Computed values

[r²SCAN with HSE06 band edges] MgZn2N2 in P-3m1, Fe on Mg's site (remark: further charges may be stable): (+/0) defect level above the top of the valence band = 1.19 eV
[MACE-MPA-0 (machine-learned potential)] Fe5Co4Mn in P4/mmm: formation enthalpy = -0.02 eV per atom
[r2SCAN] HfKCsF6 in P312, No. 149: CBM effective mass = 0.60 m₀
[BEEF-vdW] GaAlCu2S4 in P2221, No. 17, 2/2 superlattice: volume per atom = 19.3 A^3/atom
[r²SCAN+U+rVV10] MoFr2I6 in Fm-3m, No. 225: Vzz(Fr) = 0.01 ×10²¹ V/m², Vzz(I) = 23.6 ×10²¹ V/m², η of the EFG at I = 0.00, modulus of the iodine nuclear quadrupole coupling e²Qq/h = 393 MHz, highest-frequency I NQR line = 118 MHz
[r2SCAN] BaZn3(BO3)2F2 in P-3: modulus of the boron nuclear quadrupole coupling e²Qq/h = 2.61 MHz, highest-frequency B NQR line = 1.31 MHz, Vzz(O) = 5.29 ×10²¹ V/m², η of the EFG at O = 0.81, modulus of the oxygen nuclear quadrupole coupling e²Qq/h = 3.27 MHz, highest-frequency O NQR line = 0.894 MHz
[r²SCAN+rVV10] CsMnS3 in P-1, at 300 K (remark: metallic, and in good metals electrons carry most of the heat; the lattice part leaves out scattering by electrons, so may be too high): κ_lat (a axis) = 1.1 W/mK, b-direction phonon thermal conductivity kph = 0.67 W/mK, κph ∥ c = 0.47 W/mK
[r2SCAN] Ag2CaSe2 in P-3m1, No. 164: hull distance = 14 meV atom⁻¹, cohesive energy per atom = 3.57 eV per atom, ρ = 5.94 g/cm³
[r2SCAN] Pt6CrMg in P4/mmm, No. 123: formation enthalpy = -0.48 eV per atom
[r²SCAN+rVV10] SrFrSb in P4/nmm, No. 129: hull distance = 0.0 meV atom⁻¹, ρ = 4.99 g/cm³, E_form (SOC) = -0.978 eV per atom
[r2SCAN] Cd2P3Cl in C2/c, No. 15, at a temperature of 600 K: ω at 50% κph accumulation (100 nm grains) = 41 cm^-1, ω at 90% κph accumulation (100 nm grains) = 231 cm^-1
[r2SCAN] RhPd2Sb6 in P-31m: minimum Pd–Sb interatomic distance = 2.66 Å, minimum Rh–Sb interatomic distance = 2.67 Å
[r2SCAN] In3La5Sr in P-62m, No. 189: logarithmic derivative of the magnetic moment with respect to volume = 0.68, inverse volume compressibility = 39.1 GPa
[r2SCAN] Cu8Ag in I4/mmm, No. 139, under biaxial strain of +2.4% in the (001) plane (remark: doubtful): elastic strain energy = 4.164 meV atom⁻¹
[DD-RSH-CAM] chalcopyrite AlCuS2: calculated maximum gap around the Fermi energy = 3.950 eV, calculated ε(lowest unoccupied) − ε(highest occupied) = 3.950 eV; vs experiment: band gap 3.5 eV (chalcopyrite, direct)
[r²SCAN+rVV10] C12H10O16Tb2 in P-1, No. 2: compression modulus = 48 GPa
[r²SCAN+D3(BJ)-ATM] Al3Ga5Sb8 in Cm, No. 8, Te substitutional on Sb (site 2 of 8), site fraction 1/24: calculated maximum gap around the Fermi energy = 0.427 eV, calculated ε(lowest unoccupied) − ε(highest occupied) = 0.000 eV
[HSE06] GeSi3(101) in P-4m2, No. 115, top layer GeSi, then 2 Si, from the bulk band edges: surface ionization potential (IP) = 5.37 eV
[r²SCAN+rVV10] SrSiSO6 in P312, No. 149 (remark: doubtful): orientationally averaged effective hole mass (harmonic average) = 4.626 m₀
[r2SCAN] PtIrMg2 in Fm-3m, No. 225: formation enthalpy = -0.62 eV per atom
[r²SCAN+rVV10] Sr2Nb5O9(001) [P4/mmm] deposited on TaO2(100) [P42/mnm]: work of interfacial separation = 1.10 J/m², minimum distance across the interface d_min = 2.40 Å, CPD = -3.02 eV
[r2SCAN] Ga2Cu3CaSb2O12 in Pn-3, No. 201: volume per atom = 10.4 A^3/atom
[r²SCAN+rVV10] CH3NH3SnCl3 in Pm, No. 6: hole effective mass along [010] = 0.38 m₀, valence-band hole effective mass at an angle of 2° to the reciprocal axis a* = 0.43 m₀, mh at 2° to [001] = 1.3 m₀
[r2SCAN] PtPd2Ti2 in Cmcm, No. 63: absorptive part of the interband relative permittivity at 3 eV = 20, absorptive part of the interband relative permittivity at 5 eV = 9.9